With PBEsol, we obtain for CrNbN (space group P4/nmm) a unit cell volume (6 atoms) of 65.40 Å³ and a volume per atom of 10.90 Å³. Calculations on PtHgPb4 (space group No. 97) with PBE yield a unit cell volume of 325.9 Å³ and a number of atoms in the cell of 12. With LDA, we obtain for Ga3AlP4 (space group No. 38) a unit cell volume of 316.6 Å³ and a number of formula units Z of 2. Calculations on AgTlI2 (space group No. 140) with r2SCAN yield a unit cell volume of 549.8 Å³ and a number of atoms in the cell of 16.